compound, space group, theory, HSE06 spin splitting at the conduction band minimum [meV], valley splitting at the valence band maximum (HSE06) [meV], offset of the smallest direct gap above the band gap from the HSE06 hybrid functional with spin-orbit interaction [eV]
K2PdPoSe, Imm2, HSE06 with spin-orbit coupling, 226, 0.000, 1.12